{"compound": "Hf2Pb2C", "space_group": "R-3m", "method": "DFT (LDA)", "conventional cell volume (hexagonal axes) [Å³]": 298.6, "number of atoms in the cell": 15}
{"compound": "InSbF₆", "space_group": "C2/m, No. 12", "method": "DFT (r2SCAN)", "conventional cell volume (Z = 2) [Å³]": 283.2, "volume per atom [Å³]": 17.70}
{"compound": "BaNd₂PtO₅", "space_group": "P4/mbm, No. 127", "method": "DFT (PBE)", "conventional cell volume [Å³]": 278.5, "number of formula units Z": 2}
{"compound": "Pb₂O₃", "space_group": "Cmcm, No. 63", "method": "MACE-MPA-0 (machine-learned potential)", "conventional cell volume (Z = 4) [Å³]": 328.0}
{"compound": "CuIn₄O₃(OH)₉", "space_group": "P1, No. 1", "method": "r2SCAN+rVV10", "conventional cell volume [Å³]": 244.4, "number of formula units Z": 1}
{"compound": "LaAlNb₂O₈", "space_group": "Cm, No. 8", "method": "MACE-MPA-0 (machine-learned potential)", "remark": "doubtful: it relaxed to a cell whose proportions differ from the given one's by over 8%", "conventional cell volume (Z = 2) [Å³]": 357.8, "volume per atom [Å³]": 14.91}
{"compound": "Cu3Si", "space_group": "P4/mmm", "method": "MACE-MPA-0 (machine-learned potential)", "conventional cell volume [Å³]": 48.90, "number of atoms in the cell": 4}
{"compound": "GaPO₂S₂", "space_group": "P1, No. 1", "method": "hybrid DFT (HSE06)", "conventional cell volume (Z = 1) [Å³]": 117.5}
{"compound": "Li₄Mo₃O₈", "space_group": "C2, No. 5", "method": "r2SCAN+U+rVV10", "conventional cell volume [Å³]": 318.9, "number of atoms in the cell": 30}
{"compound": "AgTaN₂", "space_group": "I-42d, No. 122", "method": "vdW-DF3-opt1", "conventional cell volume [Å³]": 233.3, "number of formula units Z": 4, "volume per atom [Å³]": 14.58}
{"compound": "V₂C", "space_group": "P-3m1, No. 164", "method": "DFT (r2SCAN)", "conventional cell volume (Z = 1) [Å³]": 32.27}
{"compound": "GdYZr3N5", "space_group": "R3m", "method": "DFT (r2SCAN)", "conventional cell volume (hexagonal axes, 30 atoms) [Å³]": 390.9}
{"compound": "Cs₂NaAsF₆", "space_group": "Fm-3m, No. 225", "method": "DFT (PBEsol)", "conventional cell volume (Z = 4) [Å³]": 692.3}
{"compound": "Al3N2As", "space_group": "Cm", "method": "MACE-MPA-0 (machine-learned potential)", "conventional cell volume [Å³]": 163.8, "number of formula units Z": 2, "volume per atom [Å³]": 13.65}
{"compound": "ZrRhSb", "space_group": "F-43m", "method": "hybrid DFT (HSE06)", "conventional cell volume (12 atoms) [Å³]": 245.7}
{"compound": "NiAs-type ZrTe", "space_group": "P6₃/mmc, No. 194", "method": "vdW-DF-cx", "conventional cell volume [Å³]": 95.60, "number of atoms in the cell": 4}
{"compound": "HfZr₂TiN₄", "space_group": "Cmmm, No. 65", "method": "DFT (PBE)", "conventional cell volume [Å³]": 183.5, "number of formula units Z": 2, "volume per atom [Å³]": 11.47}
{"compound": "LuFe₁₀Si₂", "space_group": "Immm, No. 71", "method": "DFT (r2SCAN)", "conventional cell volume [Å³]": 330.7, "number of formula units Z": 2}
{"compound": "Sc₂NbZn", "space_group": "P4/mmm, No. 123", "method": "DFT (r2SCAN)", "conventional cell volume (4 atoms) [Å³]": 78.04}
{"compound": "Ac₂Ge₃O₉", "space_group": "I23, No. 197", "method": "DFT (r2SCAN)", "conventional cell volume [Å³]": 740.3, "number of atoms in the cell": 56}
{"compound": "CsAg₂BrCl₂", "space_group": "Cmcm, No. 63", "method": "DFT (PBEsol)", "conventional cell volume [Å³]": 729.5, "number of formula units Z": 4, "volume per atom [Å³]": 30.40}
{"compound": "YbGaSn", "space_group": "P6₃/mmc, No. 194", "method": "DFT (r2SCAN)", "conventional cell volume (12 atoms) [Å³]": 294.5, "volume per atom [Å³]": 24.54}
{"compound": "ZnBi₂", "space_group": "P-3m1, No. 164", "method": "DFT (PBEsol)", "conventional cell volume [Å³]": 79.80, "number of atoms in the cell": 3, "volume per atom [Å³]": 26.60}
{"compound": "ZrTiSi₂", "space_group": "Pmn2₁, No. 31", "method": "DFT (PBE)", "conventional cell volume [Å³]": 130.8, "number of atoms in the cell": 8}